At the GGA-PBEsol level, rhombohedral NaAsCO in R3m, No. 160 shows a density of 1.755 g/cm³, a mean distance to the nearest neighbour of 1.768 Å, a lattice constant a of 5.061 Å and a mean distance from the As site to its first shell of neighbours of 1.771 Å.
At the HSE06@PBE level, rhombohedral NaNCO in R3m, No. 160 (+1% biaxial strain in the (0001) plane) shows a computed band gap of 5.92 eV.
According to r²SCAN, rhombohedral TiTaGaC in R3m, No. 160 has a formation energy of -0.75 eV/atom.
At the r²SCAN, of the electrons alone, at long wavelengths level, orthorhombic NiSiS in Pca21, No. 29 shows a refractive index of 4.378 and a birefringence of 0.063.
At the GGA-PBEsol level, wurtzite AlN in P63mc, No. 186 shows a lowest optical phonon at the zone centre (negative if imaginary) of 233.4 cm⁻¹, a mean lattice thermal conductivity at 300 K of 310.9 W/(m K), a lattice thermal conductivity across the c axis at 300 K of 320.4 W/(m K), a lattice thermal conductivity along the c axis at 300 K of 292.0 W/(m K) and a mean lattice thermal conductivity at 300 K with a single isotope of each element of 311.3 W/(m K). As measured, it has a thermal conductivity of 2.5 W/(cm K) (wurtzite, single crystal, 300 K), a thermal conductivity of 180 W/(m K) (ceramic, sintered) and a thermal conductivity of 170 W/(m K) (manufacturer's data).
At the vdW-DF-cx level, orthorhombic Sr2Cu3O5 in Immm, No. 71 shows a density of 5.33 g/cm³, an energy above competing phases of 67 meV/atom and a states at Fermi level of 0.31 per eV per atom.
According to DFT-LDA, cubic MgPdBi in F-43m, No. 216 has a formation energy of -0.50 eV/atom.
At the rVV10 level, MoO3-II in P21/m shows a lowest optical phonon at the zone centre (negative if imaginary) of 92.02 cm⁻¹.